DFT results

* C10H6O6 (#15): evGW0@r2SCAN calculated bandgap energy 5.09 eV
* SiC (silicon carbide) (#115): hybrid DFT (HSE06) (remark: doubtful: it includes the strain energy of another functional's geometry) heat of formation 0.61 eV/atom; vs measured: SiC (phase not stated): formation enthalpy = -65.3 kJ/mol (298 K, marked uncertain)
* Rb4ThMo4O16 (C2/c), interstitial H: r2SCAN with HSE06 band edges N_unpaired (q = +1) 0.00, N_unpaired (q = 0) 1, N_unpaired (q = -1) 0.00
* ZrCu3Zn9 (C2/m): DFT (r2SCAN) (remark: metallic, and in good metals electrons carry most of the heat) ratio of bulk modulus to shear modulus 1.94, longitudinal wave speed c_L 5.03 km/s, transverse sound velocity 2.78 km/s, average speed of sound 3.10 km/s, Θ_D 384 K, minimum lattice thermal conductivity 1.0 W/mK
* Ni5IrGa6 (#12): DFT (r2SCAN) interband part of Im ε(ω) at a photon energy of 0.5 eV 91, interband part of Im ε(ω) at a photon energy of 0.75 eV 40, interband part of Im ε(ω) at a photon energy of 1 eV 20, interband part of Im ε(ω) at a photon energy of 1.25 eV 12, interband part of Im ε(ω) at a photon energy of 1.5 eV 9.4, interband part of Im ε(ω) at a photon energy of 2 eV 11
* Ti3VN4 (Cmmm), -2.25% biaxial strain in the (001) plane: rSCAN calculated bandgap energy 0.00 eV
* AgMnSnSe4 (#74): DFT (r2SCAN) g(E_F) 0.32 per eV per atom
* HfPt5Si (P4/mmm): hybrid DFT (HSE06) calculated energy gap including spin-orbit interaction 0.00 eV
* ordered Ga0.625Al0.375Sb (#35), neutral Al on the Ga site (Al_Ga) (site 1 of 4), 32-atom host supercell: hybrid DFT (HSE06) calculated widest band gap in the vicinity of the Fermi level 1.200 eV, calculated E_LUMO − E_HOMO 1.200 eV
* RuOsTe4 (#10), (110) slab, 12.8-Å-thick slab: DFT (LDA) surface electron affinity 4.36 eV
* V3IBr7 (#8): hybrid DFT (HSE06) calculated bandgap energy 1.21 eV
* LaV3O9 (P21/m), W on V's site: the study of a defect (r2SCAN, along one configuration coordinate) full width at half maximum of the defect emission at room temperature 0.63 eV, HR factor of the defect 9.0